Sc$_{2}$RuLi (Fm$\bar{3}$m) was studied in PBEsol, where its unit cell volume (16 atoms) equals 269.0 Å³.

Mg$_{3}$HgZn$_{2}$O$_{6}$ (Cm) was studied in PBEsol, where its unit cell volume (24 atoms) equals 304.4 Å³ and its volume per atom equals 12.69 Å³.